Simulation summary

Formula & Space group & System & Functional & Result \\
\hline
CrB-type scandium monosilicide & - & - & r2SCAN & resistivity at 300 K of a square wire 8 nm wide in r2SCAN, with any correction for spin-orbit coupling 13.5 μΩ cm; Drude lifetime of the electrons at 300 K in r2SCAN, with any correction for spin-orbit coupling 17.2 fs; phonon-limited resistivity at 77 K by Ziman's formula 1.43 μΩ cm; plasma energy in r2SCAN, with any correction for spin-orbit coupling 4.01 eV; rise of the phonon-limited resistivity with temperature at 300 K in r2SCAN, with any correction for spin-orbit coupling 0.411 % per K; ratio of the highest to the lowest resistivity by direction in r2SCAN, with any correction for spin-orbit coupling 5.42 \\
Zr$_{2}$Ga & I4/mcm & spin-orbit: if heavy & r2SCAN & resistivity at 300 K of a square wire 8 nm wide in r2SCAN, with any correction for spin-orbit coupling 32.8 μΩ cm \\
Y$_{5}$AsS$_{4}$ & Immm & - & r2SCAN & resistivity at 300 K of a square wire 8 nm wide in r2SCAN, with any correction for spin-orbit coupling 33.7 μΩ cm; Drude lifetime of the electrons at 300 K in r2SCAN, with any correction for spin-orbit coupling 5.9 fs; phonon-limited resistivity at 77 K by Ziman's formula in r2SCAN, with any correction for spin-orbit coupling 4.37 μΩ cm; plasma energy in r2SCAN, with any correction for spin-orbit coupling 5.68 eV; rise of the phonon-limited resistivity with temperature at 300 K in r2SCAN, with any correction for spin-orbit coupling 0.358 % per K; ratio of the highest to the lowest resistivity by direction 1.16 \\
ZrTiC & C2/m & - & r2SCAN & resistivity at 300 K of a square wire 8 nm wide in r2SCAN, with any correction for spin-orbit coupling 43.7 μΩ cm; Drude lifetime of the electrons at 300 K in r2SCAN, with any correction for spin-orbit coupling 11.8 fs; phonon-limited resistivity at 77 K by Ziman's formula in r2SCAN, with any correction for spin-orbit coupling 3.50 μΩ cm; plasma energy in r2SCAN, with any correction for spin-orbit coupling 3.39 eV; rise of the phonon-limited resistivity with temperature at 300 K 0.422 % per K; ratio of the highest to the lowest resistivity by direction in r2SCAN, with any correction for spin-orbit coupling 2.36 \\
LaMg6In6 & Immm & - & r2SCAN & resistivity at 300 K of a square wire 8 nm wide in r2SCAN, with any correction for spin-orbit coupling 37.7 μΩ cm; Drude lifetime of the electrons at 300 K in r2SCAN, with any correction for spin-orbit coupling 10.2 fs; phonon-limited resistivity at 77 K by Ziman's formula in r2SCAN, with any correction for spin-orbit coupling 5.14 μΩ cm; plasma energy in r2SCAN, with any correction for spin-orbit coupling 4.45 eV; rise of the phonon-limited resistivity with temperature at 300 K in r2SCAN, with any correction for spin-orbit coupling 0.345 % per K; ratio of the highest to the lowest resistivity by direction in r2SCAN, with any correction for spin-orbit coupling 1.42 \\
Ag$_{8}$In & I4/mmm & - & r2SCAN & resistivity at 300 K of a square wire 8 nm wide in r2SCAN, with any correction for spin-orbit coupling 13.4 μΩ cm; Drude lifetime of the electrons at 300 K in r2SCAN, with any correction for spin-orbit coupling 19.0 fs; phonon-limited resistivity at 77 K by Ziman's formula 0.87 μΩ cm; plasma energy in r2SCAN, with any correction for spin-orbit coupling 7.82 eV; rise of the phonon-limited resistivity with temperature at 300 K in r2SCAN, with any correction for spin-orbit coupling 0.345 % per K; ratio of the highest to the lowest resistivity by direction in r2SCAN, with any correction for spin-orbit coupling 1.08 \\